Computed values

## monoclinic Li2In2GeSe6 (space group #9)
r2SCAN results
cell volume V (Z = 4): 1168 Å³

## hexagonal RuPt (space group #187)
PBEsol results
unit cell volume: 28.42 Å³
number of formula units Z: 1
volume per atom: 14.21 Å³

## LuCuO2 (space group P63/mmc)
r²SCAN+U results
unit-cell volume (8 atoms): 116.1 Å³

## orthorhombic ordered Mg0.2Cd0.4Zn0.4Se (space group #44)
WC results
conventional cell volume (20 atoms): 520.3 Å³

## tetragonal K2BaNpF8 (space group #119)
r²SCAN+U results
unit cell volume (24 atoms): 421.4 Å³
volume per atom: 17.56 Å³

## hexagonal AgAl (space group #187)
PBE results
conventional cell volume (2 atoms): 33.86 Å³

## CuIn2 (space group Fm-3m)
PBEsol results
unit cell volume: 245.7 Å³
number of formula units Z: 4

## cubic V3Ag (space group #221)
PBEsol results
unit cell volume (Z = 1): 55.81 Å³

## tetragonal LiReSbBi (space group #139)
PW91 results
unit-cell volume (Z = 4): 361.7 Å³

## rhombohedral Ga2Al5P7 (space group #160)
r2SCAN results
cell volume V (hexagonal axes): 857.5 Å³
number of formula units Z: 3
volume per atom: 20.42 Å³

## β-Zr (space group Im-3m)
rSCAN results
unit cell volume: 45.61 Å³
number of atoms in the cell: 2

## A15 Nb3Ga (space group Pm-3n)
LDA results
unit cell volume: 131.1 Å³
number of atoms in the cell: 8